Computed values

We ran r²SCAN on BaLaGe [Cmcm] and found that its distance to the convex hull is 95 meV per atom, its cohesive energy Ec is 3.92 eV/atom, its DOS(EF) is 0.09 per eV per atom, its bare electronic specific heat coefficient γ is 0.66 mJ/(mol K²) and its density is 5.22 g cm⁻³. When Ba2Mg12Ag5 [R-3m] is calculated with r²SCAN, the distance to the convex hull is 45 meV per atom, the cohesive energy Ec is 2.18 eV/atom, the DOS(EF) is 0.44 per eV per atom, the bare electronic specific heat coefficient γ is 19.8 mJ/(mol K²) and the density is 4.06 g cm⁻³. We ran r²SCAN on NbMoIr2 [P4/mmm] and found that its distance to the convex hull is 28 meV per atom, its cohesive energy Ec is 7.04 eV/atom, its DOS(EF) is 0.73 per eV per atom, its bare electronic specific heat coefficient γ is 6.88 mJ/(mol K²), its density is 15.59 g cm⁻³ and its formation energy with SOC is -0.462 eV/atom. When Ca2PtIn3 [P6_3/mmc] is calculated with r²SCAN, the distance to the convex hull is 79 meV per atom, the cohesive energy Ec is 3.53 eV/atom, the DOS(EF) is 0.31 per eV per atom, the bare electronic specific heat coefficient γ is 4.32 mJ/(mol K²), the density is 7.31 g cm⁻³ and the formation energy with SOC is -0.684 eV/atom. We ran r²SCAN on YPt2In3 [P6/mmm] and found that its distance to the convex hull is 231 meV per atom, its cohesive energy Ec is 4.42 eV/atom, its DOS(EF) is 0.37 per eV per atom, its bare electronic specific heat coefficient γ is 5.22 mJ/(mol K²), its density is 10.73 g cm⁻³ and its formation energy with SOC is -0.612 eV/atom. We ran r2SCAN+rVV10 on PtTe5 [C2/m] and found that its distance to the convex hull is 66 meV per atom, its cohesive energy Ec is 3.25 eV/atom, its DOS(EF) is 0.31 per eV per atom, its bare electronic specific heat coefficient γ is 4.44 mJ/(mol K²), its density is 8.01 g cm⁻³ and its formation energy with SOC is -0.130 eV/atom. When Hf3Pd2Ga4 [C2/m] is calculated with r²SCAN, the distance to the convex hull is 44 meV per atom, the cohesive energy Ec is 4.92 eV/atom, the DOS(EF) is 0.63 per eV per atom, the bare electronic specific heat coefficient γ is 13.41 mJ/(mol K²), the density is 11.16 g cm⁻³ and the formation energy with SOC is -0.627 eV/atom. We ran r²SCAN on AuZnIn4 [P4/mmm] and found that its distance to the convex hull is 0.0 meV per atom, its cohesive energy Ec is 2.58 eV/atom, its DOS(EF) is 0.36 per eV per atom, its bare electronic specific heat coefficient γ is 5.04 mJ/(mol K²), its density is 8.51 g cm⁻³ and its formation energy with SOC is -0.173 eV/atom. We ran r²SCAN on Y2PtCu3Ge4 [P-4m2] and found that its distance to the convex hull is 50 meV per atom, its cohesive energy Ec is 4.71 eV/atom, its DOS(EF) is 0.31 per eV per atom, its bare electronic specific heat coefficient γ is 7.3 mJ/(mol K²), its density is 8.26 g cm⁻³ and its formation energy with SOC is -0.597 eV/atom. We ran r²SCAN on KCu2F8 [I422] and found that its distance to the convex hull is 142 meV per atom, its cohesive energy Ec is 3.10 eV/atom, its DOS(EF) is 0.94 per eV per atom, its bare electronic specific heat coefficient γ is 24.4 mJ/(mol K²) and its density is 3.02 g cm⁻³. We ran r²SCAN on Y5PtAg2 [Pbam] and found that its distance to the convex hull is 43 meV per atom, its cohesive energy Ec is 4.50 eV/atom, its DOS(EF) is 0.92 per eV per atom, its bare electronic specific heat coefficient γ is 17.44 mJ/(mol K²), its density is 6.88 g cm⁻³ and its formation energy with SOC is -0.495 eV/atom. When La2Ni3AuSi4 [P-4m2] is calculated with r²SCAN, the distance to the convex hull is 24 meV per atom, the cohesive energy Ec is 5.15 eV/atom, the DOS(EF) is 0.46 per eV per atom, the bare electronic specific heat coefficient γ is 10.7 mJ/(mol K²), the density is 7.52 g cm⁻³ and the formation energy with SOC is -0.766 eV/atom.